tetragonal AsBaSc (#129), antimony on the arsenic site (Sb_As), 1 out of 8
functional: r2SCAN+SOC
near-Fermi-level density of states (DOS, window half-width ≈ 0.4 eV): 0.904 states/eV per atom

hexagonal Ag2In (#189), cadmium on the indium site (Cd_In) (site 1 of 2), x_Cd = 11.1%
functional: OFR2
remark: doubtful: the k-mesh, or the interpolation on it, may be too coarse
near-Fermi-level density of states (DOS, window half-width ≈ 0.4 eV): 0.257 states/eV per atom